{"formula": "ordered CdS0.8Se0.2", "sg": "I-4, no. 82", "xc": "PET-OMAD-S (machine-learned potential)", "lowest optical phonon at the zone centre (negative if imaginary) [cm⁻¹]": 51.39, "mean lattice thermal conductivity at 300 K [W/(m K)]": 9.663, "lattice thermal conductivity across the c axis at 300 K [W/(m K)]": 9.950, "lattice thermal conductivity along the c axis at 300 K [W/(m K)]": 9.087, "mean lattice thermal conductivity at 300 K with a single isotope of each element [W/(m K)]": 9.959}
{"formula": "Co3NPt", "sg": "Pm-3m, no. 221", "case": "(001)-plane biaxial strain: +1%", "xc": "PBEsol", "lowest optical phonon at the zone centre (negative if imaginary) [cm⁻¹]": 106.1}